First-principles data

a model fitted to full electron-phonon transport (PBEsol, on bands fitted to HSE06's, with spin-orbit coupling) run on tetragonal SiSe2 (silicon diselenide) (P42/nmc) (remark: not converged) finished: peak directionally averaged thermoelectric power factor for holes, predicted by a model fit to full matrix elements = 14 μW/(cm K²)
r2SCAN+rVV10 run on orthorhombic AsPdSc (Pnma) finished: magnetic moment per atom = 0.00 μ_B/atom
DFT-r2SCAN run on TlCu2F4 (C2/c) finished: volume = 14.9 Å^3/atom
DFT-r2SCAN run on cubic LiPd2Sn (Fm-3m) finished: shortest Li–Pd bond length = 2.73 Å, shortest Pd–Sn bond length = 2.73 Å
r2SCAN with spin–orbit coupling run on orthorhombic LiSi3Sr2 (Fddd) (remark: The undoped crystal's own electrons and holes change the coefficient by 10 μV/K or more up to 10²⁰ per cm³ at 300 K, up to 10²⁰ at 600 K and up to 10²¹ at 900 K, and the second set's often at heavier doping and lower temperature too. Those values, of which some even have their sign reversed, hang on the gap, and on giving electrons and holes the same relaxation time. r2SCAN usually makes a gap too narrow. HSE06 gives these bands no gap) finished: relaxation-time-normalized electrical conductivity of the undoped crystal at room temperature = 2.2 ×10¹⁸ per Ω m s, relaxation-time-normalized electrical conductivity of the undoped crystal at 600 K = 6.9 ×10¹⁸ per Ω m s, relaxation-time-normalized electrical conductivity of the undoped crystal at 900 K = 12 ×10¹⁸ per Ω m s
r2SCAN+U run on orthorhombic Cs2F6KTi (Immm), (101)-oriented surface, terminated by a half-occupied layer of K over Cs (remark: The ionisation energy lies outside the usual range, so it may be wrong) finished: local magnetic moment of the topmost Ti atoms = 0.70 μB
r2SCAN shifted to the HSE06 gap run on YAg3S3 (R-3) finished: n(E ⊥ c) at 589 nm = 2.96, refractive index n_c at 589 nm = 3.00
r2SCAN with HSE06 band edges run on La3ONS2 (C2/m), S vacancy, site 4i at 0.37 0 0.52, in the growth that favours it most (remark: further charges may be stable) finished: E_form (E_F at midgap) = -0.41 eV
PET-OMat-S (machine-learned potential) run on YAgSe2 (P212121) finished: wavenumber of the lowest-lying optical phonon at the Brillouin zone centre (negative if imaginary) = 31.93 cm-1
r2SCAN+rVV10 with HSE06 band edges run on orthorhombic Ba3S4SnTe (Cmcm), K_Ba center, 8f site, fractional coordinates 0, 0.35, 0.02 (remark: further charges may be stable) finished: unpaired-electron count n_unp at a net charge of 0 = 1, unpaired-electron count n_unp at a net charge of -1 = 0.00
DFT-r2SCAN run on trigonal BaCaMg2Si2 (P-3m1) finished: N(E_F) = 0.10 per eV per atom
r2SCAN+rVV10 shifted to the HSE06 gap run on triclinic C19H14FN3O3 (P-1) finished: long-wavelength refractive index = 1.81, high-frequency dielectric constant = 3.27, RI at 589 nm = 1.88, birefringence in the long-wavelength limit = 0.373, birefringence at 589 nm = 0.460, Abbe number V_d = 14